According to PET-MAD-S 1.6 (machine-learned potential), Tl3In2I5 (space group C2/m, monoclinic) has a softest optical mode frequency at q = 0 (negative if unstable) of 23.47 cm^-1.
At the DFT (r2SCAN) level, Ti4RhCu (space group Cmmm, orthorhombic) shows a softest optical mode frequency at q = 0 (negative if unstable) of 117.5 cm^-1.
According to r2SCAN with the coupling to phonons, Sc2TiN3 (space group P-3m1, trigonal) (spin-orbit: if heavy) has a γ (r2SCAN, with SOC correction if any) of 4.16 mJ/(mol K²).
At the r2SCAN+rVV10 level, MnPS4 (space group C2/m) (remark: may be too low, without LO-TO splitting) shows an ω_max of 471 cm^-1.
At the DFT-LDA level, GeSc2Se4 (space group R3m, rhombohedral) shows an electronic density of states near the Fermi level (within about 0.2 eV) of 0.208 states/eV per atom.
At the r2SCAN+U level, CePuO4 (space group R-3m, rhombohedral) shows an energy above the convex hull of 0.0 meV per atom and a crystal density of 9.33 g cm⁻³.
According to DFT (r2SCAN), Ti3Co4Ag (space group R-3m) has an atomic volume of 12.8 Å^3/atom.
According to r2SCAN+rVV10 with HSE06 band edges, the MgAl2O4(111)/BiNbO4(010) heterointerface has a ΔEv (film relative to the substrate) of -0.727 eV and a ΔEc (film relative to the substrate) of 2.40 eV.
At the DFT (r2SCAN) level, Ca6AgGa2 (space group P42/mnm) shows an elastic constant C11 of 49.6 GPa, an elastic constant C12 of 20.1 GPa, an elastic constant C13 of 19.5 GPa, an elastic constant C33 of 60.1 GPa, an elastic constant C44 of 23.6 GPa and an elastic constant C66 of 19.3 GPa.
According to dielectric-dependent PBE0, MgxBa1−xO (x = 0.8)/Ge (remark: a learned potential made the glass; this method failed its lab check) has a theoretical Eg (insulator) of 5.392 eV.
At the r2SCAN+rVV10 level, Ca2ScZrSb4 (space group P2/m) shows a bare conduction-electron plasma energy Ep of 2.93 eV, a minimum Drude plasma frequency over polarization directions of 2.21 eV, a lowest plasmon excitation energy of 14.90 eV, a solar absorptivity of the opaque material of 58 %, a VLT (10 nm film) of 49 % and a hyperbolic spectral bandwidth Δ(ħω) of 0.00 eV.
At the r2SCAN+rVV10 level, I4/mmm MoSi2(101) on R-3m CaCN2(01-12) (remark: this method failed a lab check: work of separation) shows a W_sep of 0.79 J/m^2.